Ge6Pb2Si3Sn (P31m, #157) was studied in r2SCAN meta-GGA, where its cell volume V equals 309.3 Å³ and its number of atoms in the cell equals 12.

SnSTe (P21/c) was studied in r²SCAN+D3(BJ), where its unit cell volume equals 400.5 Å³, its number of atoms in the cell equals 12 and its volume per atom equals 33.37 Å³.